{"formula": "Bi6Se4S2Te3", "sg": "Cm", "xc": "GFN1-xTB (tight binding)", "unit-cell volume (Z = 2) [Å³]": 790.2, "volume per atom [Å³]": 26.34}
{"formula": "Ta₂O₅ (tantalum pentoxide)", "sg": "P1̄", "xc": "r2SCAN+D3(BJ)", "remark": "doubtful: a label or description may not fit the structure that was computed", "unit-cell volume (7 atoms) [Å³]": 93.32}